r2SCAN run on HfNiGe2 (P4/nmm, no. 129) finished: L* value = 79, CIE a* = 1, CIE 1976 b* coordinate = 6, CIELAB chroma C* = 6
r2SCAN run on La2RhGe (Amm2, no. 38) finished: L* value = 77, CIE a* = -2, CIE 1976 b* coordinate = 4, CIELAB chroma C* = 4
r2SCAN run on BaRh2P2 (C2/c) finished: L* value = 73, CIE a* = 2, CIE 1976 b* coordinate = 5, CIELAB chroma C* = 5
r2SCAN run on Ba2Ag2Au (C2/m) finished: L* value = 77, CIE a* = 3, CIE 1976 b* coordinate = 4, CIELAB chroma C* = 5
r2SCAN run on LuNi2SiH (Cmcm, no. 63) finished: L* value = 72, CIE a* = 0.00, CIE 1976 b* coordinate = 3, CIELAB chroma C* = 3
r2SCAN run on Mg2Rh (P-62m) finished: L* value = 80, CIE a* = 1, CIE 1976 b* coordinate = 2, CIELAB chroma C* = 2
r2SCAN run on Y2PdZn4Ga3 (P-4m2, no. 115) finished: L* value = 76, CIE a* = 3, CIE 1976 b* coordinate = 3, CIELAB chroma C* = 4
r2SCAN run on ScPuSe2 (R-3m, no. 166) finished: L* value = 74, CIE a* = -3, CIE 1976 b* coordinate = 38, CIELAB chroma C* = 38
r2SCAN run on YSc3 (P-6m2, no. 187) finished: L* value = 79, CIE a* = 0.00, CIE 1976 b* coordinate = -2, CIELAB chroma C* = 2
r2SCAN run on Ni3Ga2Al (P4/mmm) finished: L* value = 70, CIE a* = -5, CIE 1976 b* coordinate = -5, CIELAB chroma C* = 7
r2SCAN run on ScCoPtIn (F-43m, no. 216) finished: L* value = 75, CIE a* = -5, CIE 1976 b* coordinate = 5, CIELAB chroma C* = 7
r2SCAN run on HfB12 (Fm-3m, no. 225) finished: L* value = 55, CIE a* = 19, CIE 1976 b* coordinate = -10, CIELAB chroma C* = 22